Calculated properties

1. NaNbO3 in P4mm: r2SCAN+U volume of the conventional unit cell 62.35 Å³, number of formula units Z 1
2. NiTeY4 in Pnma: r2SCAN unit-cell volume (Z = 4) 630.7 Å³, volume per atom 26.28 Å³
3. Fe12Ga6W7 in R-3m: r2SCAN volume of the conventional unit cell (hexagonal axes) 1028 Å³, number of formula units Z 3, volume per atom 13.71 Å³
4. BeSiN2 in P212121: r2SCAN volume of the unit cell (Z = 4) 138.4 Å³
5. CrCo4 in I4/m: MACE-MPA-0 (machine-learned potential) volume of the conventional unit cell (10 atoms) 108.0 Å³
6. ordered In0.5Ga0.5N in P3m1: PET-OMAD-S+D3(BJ) (machine-learned potential) unit cell volume 105.4 Å³, number of atoms in the cell 8
7. FeIn3 in P4_2/mnm: LDA volume of the unit cell 315.7 Å³, number of formula units Z 4, volume per atom 19.73 Å³
8. B2HfIr2 in I4/mmm: r2SCAN+rVV10 unit cell volume (10 atoms) 122.2 Å³, volume per atom 12.22 Å³
9. Co2FeGa3 in P4/mmm: PBEsol unit cell volume 68.87 Å³, number of formula units Z 1, volume per atom 11.48 Å³
10. SiSnV2Zr2 in P4mm: r2SCAN volume of the unit cell 108.8 Å³, number of formula units Z 1
11. MgRh2Al in P4/mmm: HISS unit cell volume 54.68 Å³, number of atoms in the cell 4
12. ordered In0.2Al0.8P0.4As0.6 in Cm: HSE06 unit cell volume 457.7 Å³, number of atoms in the cell 20
13. YAlO3 in Pnma: HSE06+D3 unit cell volume 197.6 Å³, number of atoms in the cell 20
14. LiSr6Al6TaO18 in R-3: r2SCAN volume of the conventional unit cell (hexagonal axes) 1327 Å³, number of formula units Z 3
15. Bi3CaMg5 in P312: r2SCAN unit cell volume 2076 Å³, number of formula units Z 8, volume per atom 28.83 Å³
16. Sn3Zr2SSe9 in P3m1: rev-vdW-DF2 unit-cell volume 382.9 Å³, number of formula units Z 1
17. Cr4F6O6Zn3 in I-43m: PBE+U cell volume (Z = 2) 553.7 Å³
18. GeInSb in P3: r2SCAN+rVV10 unit-cell volume 2194 Å³, number of formula units Z 24
19. PSe5Zr4 in C2/m: r2SCAN unit cell volume (Z = 2) 464.3 Å³, volume per atom 23.21 Å³
20. InNbNi2 in P4/mmm: PET-OMat-S (machine-learned potential) conventional cell volume (Z = 1) 61.82 Å³
21. AuBa4Zn in P4/mmm: PBEsol volume of the unit cell (Z = 1) 243.9 Å³
22. GeTi5 in Cmmm: PET-OMAD-S (machine-learned potential) cell volume V 190.8 Å³, number of atoms in the cell 12
23. AlCoCuNi in I-4m2: SevenNet-l3i5 (machine-learned potential) unit cell volume 92.54 Å³, number of formula units Z 2
24. HfO16Si4TiZr2 in P-4m2: HSE06 unit cell volume 252.8 Å³, number of formula units Z 1, volume per atom 10.53 Å³
25. AlRuSc2 in Fm-3m: TPSS unit-cell volume (Z = 4) 281.3 Å³, volume per atom 17.58 Å³
26. In5La4S13 in Pbam: r2SCAN cell volume 1046 Å³, number of formula units Z 2
27. In2Ni3PtZr2 in P-4m2: r2SCAN conventional cell volume (8 atoms) 129.2 Å³, volume per atom 16.15 Å³
28. Cu4PdPt in Cmcm: r2SCAN cell volume 306.2 Å³, number of formula units Z 4
29. CuO2P in I-42d: MS0 conventional cell volume (16 atoms) 183.6 Å³, volume per atom 11.47 Å³
30. Cu3Au-type TiZn3: r2SCAN unit-cell volume (4 atoms) 58.46 Å³
31. kesterite-type Cu2GeTe4Zn: LDA unit cell volume (16 atoms) 420.0 Å³, volume per atom 26.25 Å³
32. Cd2TeSe in Cm: PBE unit-cell volume 527.4 Å³, number of formula units Z 4, volume per atom 32.96 Å³